First-principles data

Mo5Te2Se6 (Cmce) by r²SCAN+D4 → total magnetic moment 5.94 μB per formula unit
TiCaF5 (C2/c) by vdW-DF2 → total magnetic moment 1.00 μB per formula unit
GeB4Se4 (I-4) by r²SCAN+rVV10 → total magnetic moment 0.00 μB per formula unit
IrSbTe (P213) by DFT-r2SCAN → total magnetic moment 0.00 μB per formula unit
GaPH2I2 (C222_1) by DFT-r2SCAN → total magnetic moment 0.00 μB per formula unit
Sb4As2Se3 (C2/m) by r²SCAN+rVV10 → total magnetic moment 0.00 μB per formula unit
NiNa2O2 (R-3m) by HISS (remark: doubtful: it relaxed to a cell whose proportions differ from the given one's by over 8%; another spin order may be lower) → total magnetic moment 2.0 μB per formula unit
VSnS4 (P-3m1) by HISS (remark: another spin order may be lower) → total magnetic moment 1.00 μB per formula unit
IrFeZr2 (P4/mmm) by DFT (LDA) (remark: other calculations of this phase find no net moment) → total magnetic moment 0.78 μB per formula unit
Li3V4O12 (P1) by DFT-r2SCAN (remark: the magnetic order is undecided) → total magnetic moment 0.00 μB per formula unit
Rh2MnSi (Fm-3m) by DFT-PBEsol → total magnetic moment 4.55 μB per formula unit
IrNi3La4 (Pmm2) by DFT-r2SCAN → total magnetic moment 0.00 μB per formula unit
MoSeS (R3m) by r²SCAN+rVV10 → total magnetic moment 0.00 μB per formula unit
ZrLu4CaN6 (C2/m) by DFT-r2SCAN → total magnetic moment 0.00 μB per formula unit
potassium fluorogermanate (P-3m1) by r²SCAN+rVV10 → total magnetic moment 0.00 μB per formula unit
Fe2CrCSn (P4/mmm) by LAK (remark: another spin order may be lower) → total magnetic moment 7.09 μB per formula unit
HfSnO4 (I41/a) by r²SCANh → total magnetic moment 0.00 μB per formula unit
Be6Rh (P-6m2) by DFT-r2SCAN → total magnetic moment 0.00 μB per formula unit
HgRuEr4 (F-43m) by r²SCAN+rVV10 (remark: 4f moments left out) → total magnetic moment 0.00 μB per formula unit
Ti5NaO4 (R3m) by r²SCAN+rVV10 → total magnetic moment 0.35 μB per formula unit
germanium oxide (I4/m) by DFT-r2SCAN → total magnetic moment 0.00 μB per formula unit
ZrCrOF5 (Cmcm) by DFT-PBE → total magnetic moment 0.00 μB per formula unit
L12 FePd3 (Pm-3m) by HSEsol → total magnetic moment 4.59 μB per formula unit
CoNi2Zn (P4/mmm) by MS1 (remark: other calculations of this phase find no net moment) → total magnetic moment 2.84 μB per formula unit
Co5Ag2 (C2/m) by DFT-PBE (remark: another spin order may be lower) → total magnetic moment 8.46 μB per formula unit
NiRh (P-6m2) by LDA (VWN) → total magnetic moment 1.32 μB per formula unit
Hf3Zr3FeSn2 (P-62m) by DFT-r2SCAN → total magnetic moment 0.96 μB per formula unit
Ba4LiSb3O12 (Im-3m) by r²SCAN+rVV10 → total magnetic moment 0.00 μB per formula unit
CsTe2 (C2) by r²SCAN+rVV10 → total magnetic moment 0.00 μB per formula unit
CuAgBr2Cl2 (C2) by OFR2 (remark: not the ground state) → total magnetic moment 0.00 μB per formula unit
cubic perovskite OsKO3 by DFT-r2SCAN → total magnetic moment 0.00 μB per formula unit
hexagonal gadolinium(III) oxide (P-3m1) by DD-r²SCANH (remark: other calculations of this phase find no net moment) → total magnetic moment 14.0 μB per formula unit